Computed values

[r2SCAN] tetragonal Hf₂Ru₃In (P4/mmm, No. 123), 99Ru Mössbauer spectrum: average isomer shift relative to Ru metal = -0.32 mm/s
[r2SCAN] cubic Zr₆Ru₇Al₁₆ (Fm3̄m, No. 225), 99Ru Mössbauer spectrum: average isomer shift relative to Ru metal = -0.16 mm/s